Computed values

- Au3Ge2Si3P6 (space group #217), temperature: 900, bands: hse06, carriers: holes, doping: 19: AMSET without the carriers' screening of phonons (r²SCAN's bands fitted to HSE06's, with spin-orbit coupling) ratio of POP to total scattering rate for holes in the pristine crystal at T = 900 K 67 %, Fröhlich scattering rate for holes in the pristine material at 900 K 32.4 per ps, hole conductivity σp from AMSET (10¹⁹ holes/cm³, 900 K) 99 S/cm, thermoelectric power from AMSET for 10¹⁹ holes/cm³ at 900 K 322 uV/K
- BeSnSb2 (space group #122), temperature: 900, bands: hse06, carriers: holes, doping: 19: AMSET without the carriers' screening of phonons (r²SCAN's bands fitted to HSE06's, without spin-orbit coupling) ratio of POP to total scattering rate for holes in the pristine crystal at T = 900 K 67 %, Fröhlich scattering rate for holes in the pristine material at 900 K 20.2 per ps, thermoelectric power from AMSET for 10¹⁹ holes/cm³ at 900 K 344 uV/K